Calculated properties

Task: estimate the r2SCAN+rVV10 result for KMgSb (P4/nmm).
Answer: K RMS displacement per axis at 0 K 0.066 Å, Mg RMS displacement per axis at 0 K 0.061 Å and Sb RMS displacement per axis at 0 K 0.041 Å

Q: What does r2SCAN+U+rVV10 give for Al2TiCl8 (C2/c)?
A: The Al RMS displacement per axis at 0 K is 0.059 Å, the Ti RMS displacement per axis at 0 K is 0.055 Å and the Cl RMS displacement per axis at 0 K is 0.066 Å.

Q: What does r2SCAN+rVV10 give for KAlSiS4 (I-4)?
A: The K RMS displacement per axis at 0 K is 0.067 Å, the Al RMS displacement per axis at 0 K is 0.054 Å, the Si RMS displacement per axis at 0 K is 0.052 Å and the S RMS displacement per axis at 0 K is 0.061 Å.

Q: What does DFT-r2SCAN give for Rb4PbO4 (P-1)?
A: The Rb RMS displacement per axis at 0 K is 0.053 Å, the Pb RMS displacement per axis at 0 K is 0.035 Å and the O RMS displacement per axis at 0 K is 0.073 Å.

Q: What does DFT-r2SCAN give for DyRu2Ge2 (I4/mmm)?
A: The Dy RMS displacement per axis at 0 K is 0.037 Å, the Ru RMS displacement per axis at 0 K is 0.033 Å and the Ge RMS displacement per axis at 0 K is 0.037 Å.

Q: What does DFT-r2SCAN give for stannite-type Cu2MgSnSe4?
A: The Cu RMS displacement per axis at 0 K is 0.055 Å, the Mg RMS displacement per axis at 0 K is 0.061 Å, the Sn RMS displacement per axis at 0 K is 0.039 Å and the Se RMS displacement per axis at 0 K is 0.044 Å.

Task: estimate the DFT-r2SCAN result for Mg4IrPdSi2 (P-6m2).
Answer: Mg RMS displacement per axis at 0 K 0.057 Å, Ir RMS displacement per axis at 0 K 0.029 Å, Pd RMS displacement per axis at 0 K 0.036 Å and Si RMS displacement per axis at 0 K 0.050 Å

Task: estimate the DFT-r2SCAN result for calcite-type InBO3.
Answer: In RMS displacement per axis at 0 K 0.032 Å, B RMS displacement per axis at 0 K 0.051 Å and O RMS displacement per axis at 0 K 0.054 Å

Task: estimate the DFT-r2SCAN result for Ba3Sc2H2O5 (I4/mmm).
Answer: Ba RMS displacement per axis at 0 K 0.037 Å, Sc RMS displacement per axis at 0 K 0.040 Å, O RMS displacement per axis at 0 K 0.062 Å and H RMS displacement per axis at 0 K 0.162 Å

Q: What does DFT-r2SCAN give for Zr2O(AsO4)2 (C2/m)?
A: The Zr RMS displacement per axis at 0 K is 0.034 Å, the As RMS displacement per axis at 0 K is 0.035 Å and the O RMS displacement per axis at 0 K is 0.062 Å.

Q: What does DFT-r2SCAN give for KNaLaNbO5 (P4/nmm)?
A: The K RMS displacement per axis at 0 K is 0.070 Å, the Na RMS displacement per axis at 0 K is 0.059 Å, the La RMS displacement per axis at 0 K is 0.033 Å, the Nb RMS displacement per axis at 0 K is 0.033 Å and the O RMS displacement per axis at 0 K is 0.061 Å.

Q: What does DFT-r2SCAN give for V8C7 (P4_332)?
A: The V RMS displacement per axis at 0 K is 0.035 Å and the C RMS displacement per axis at 0 K is 0.049 Å.

Task: estimate the DFT-r2SCAN result for AlB2-type NbB2 (P6/mmm).
Answer: Nb RMS displacement per axis at 0 K 0.031 Å and B RMS displacement per axis at 0 K 0.052 Å

Task: estimate the DFT-r2SCAN result for Ca2La3Sb3O14 (R-3m).
Answer: Ca RMS displacement per axis at 0 K 0.050 Å, La RMS displacement per axis at 0 K 0.033 Å, Sb RMS displacement per axis at 0 K 0.028 Å and O RMS displacement per axis at 0 K 0.056 Å

Q: What does DFT-r2SCAN give for YAlCO (P6_3mc)?
A: The Y RMS displacement per axis at 0 K is 0.035 Å, the Al RMS displacement per axis at 0 K is 0.045 Å, the C RMS displacement per axis at 0 K is 0.054 Å and the O RMS displacement per axis at 0 K is 0.053 Å.

Task: estimate the DFT-r2SCAN result for Ti3O3N2 (Cmcm).
Answer: Ti RMS displacement per axis at 0 K 0.039 Å, O RMS displacement per axis at 0 K 0.057 Å and N RMS displacement per axis at 0 K 0.050 Å

Q: What does r2SCAN+U give for Ho2NiB4O10 (P2_1/c)?
A: The Ho RMS displacement per axis at 0 K is 0.028 Å, the Ni RMS displacement per axis at 0 K is 0.037 Å, the B RMS displacement per axis at 0 K is 0.048 Å and the O RMS displacement per axis at 0 K is 0.048 Å.